* AlNi7 in No. 139: EAM (force field) conventional cell volume (16 atoms) 175.2 Å³
* MoNi2 in No. 139: vdW-DF3-opt1 conventional cell volume (Z = 2) 72.03 Å³
* AlTi in No. 187: PBE conventional cell volume 33.42 Å³, number of formula units Z 1, volume per atom 16.71 Å³
* In2SSiTe2 in No. 156: HSE06 conventional cell volume 161.3 Å³, number of atoms in the cell 6, volume per atom 26.89 Å³
* S4Sc8Se3 in No. 12: r2SCAN conventional cell volume 591.0 Å³, number of atoms in the cell 30
* Cu2S3SeSiZn in No. 1: r²SCAN+rVV10 conventional cell volume 147.5 Å³, number of formula units Z 1
* Ir2Nb5Zr in No. 115: N12 conventional cell volume (8 atoms) 137.2 Å³
* body-centered cubic Rb: PBE+D3 conventional cell volume (2 atoms) 171.2 Å³